## SrO2 (C2/c)
M06-SX results
computed band gap: 5.57 eV

## Rb$_{2}$LiMnH$_{6}$ (P$\bar{3}$m1, No. 164)
evGW0@r²SCAN results
remark: doubtful
computed band gap: 3.00 eV